Q: What does r²SCAN+rVV10 give for C21H40N8O11 [No. 1]?
A: The density of states effective mass for electrons is 14 m0, the effective density of states in the conduction band at 300 K is 1.3e+21 cm⁻³, the gap to the next-higher conduction band is 0.01 eV, the hole DOS effective mass is 15 m0, the 300 K effective density of valence-band states NV is 1.4e+21 cm⁻³ and the ΔE(VB1–VB2) is 0.24 eV.

Q: What does r2SCAN meta-GGA give for IrBa2F8 [No. 12]?
A: The density of states effective mass for electrons is 21 m0, the effective density of states in the conduction band at 300 K is 2.4e+21 cm⁻³, the gap to the next-higher conduction band in the same spin channel is 2.31 eV, the hole DOS effective mass is 28 m0, the 300 K effective density of valence-band states NV is 3.8e+21 cm⁻³ and the splitting between the top valence band and the next same-spin band is 0.29 eV.

Q: What does r2SCAN meta-GGA give for clinopyroxene calcium magnesium metasilicate?
A: The density of states effective mass for electrons is 0.46 m0, the effective density of states in the conduction band at 300 K is 7.8e+18 cm⁻³, the gap to the next-higher conduction band is 1.63 eV, the hole effective mass is 3.7 m0, the hole DOS effective mass is 5.8 m0 and the 300 K effective density of valence-band states NV is 3.5e+20 cm⁻³.

Q: What does r²SCAN+U give for LiCeSnBr6 [P-31c]?
A: The density of states effective mass for electrons is 18 m0, the effective density of states in the conduction band at 300 K is 2e+21 cm⁻³, the gap to the next-higher conduction band in the same spin channel is 0.00 eV, the separation between Ec↑ and Ec↓ is 0.75 eV, the hole DOS effective mass is 25 m0 and the 300 K effective density of valence-band states NV is 3.1e+21 cm⁻³.